DFT results

According to r²SCAN, Ni5PbAs (#123) has a unit cell volume of 92.65 Å³ and a number of formula units Z of 1.
According to r²SCAN+U, MnV2O5 (#63) has a unit-cell volume of 422.1 Å³, a number of atoms in the cell of 32 and a volume per atom of 13.19 Å³.
According to r²SCAN, NaInSnTe4 (#82) has a volume of the conventional unit cell (14 atoms) of 545.3 Å³ and a volume per atom of 38.95 Å³.
At the r²SCAN+rVV10 level, MoBr6 (Im-3m) shows a unit cell volume of 566.5 Å³ and a number of atoms in the cell of 14.
According to MACE-MPA-0 (machine-learned potential), Na12Hg2CuAgO8 (Amm2) has a volume of the unit cell of 901.7 Å³ and a number of atoms in the cell of 48.
According to r²SCAN, Ag3Au (Pmmn) has a cell volume V (8 atoms) of 139.0 Å³ and a volume per atom of 17.38 Å³.
According to rev-vdW-DF2, AlBSb2 (#51) has a unit-cell volume of 206.5 Å³ and a number of atoms in the cell of 8.
At the r²SCAN level, Ce3Tl5 (Cmcm) shows a volume of the unit cell of 935.7 Å³ and a number of atoms in the cell of 32.
At the r²SCAN level, Pb3S2BrCl (Cm) shows a unit cell volume (Z = 2) of 459.1 Å³.
According to PET-OMat-S+D3(BJ) (machine-learned potential), In6TeSSe4 (Cm) has a conventional cell volume of 631.7 Å³ and a number of formula units Z of 2.
At the PET-OMAD-S (machine-learned potential) level, Ba2CdIn (#225) shows a unit cell volume of 583.0 Å³ and a number of formula units Z of 4.
At the PBEsol level, La3ScO6 (#146) shows a cell volume (hexagonal axes, 30 atoms) of 461.5 Å³ and a volume per atom of 15.38 Å³.
At the r²SCAN+D3(BJ) level, SrMgCdAs2O8 (#146) shows a unit cell volume (hexagonal axes) of 482.3 Å³, a number of formula units Z of 3 and a volume per atom of 12.37 Å³.
According to PBEsol, Hf3Si3N8 (#5) has a unit cell volume (Z = 2) of 322.5 Å³ and a volume per atom of 11.52 Å³.
At the r²SCAN+rVV10 level, Zn2PBr (#122) shows a volume of the conventional unit cell of 368.5 Å³, a number of formula units Z of 4 and a volume per atom of 23.03 Å³.
According to r²SCAN, SrAg2Si2 (I4/mmm) has a unit cell volume of 202.1 Å³ and a number of formula units Z of 2.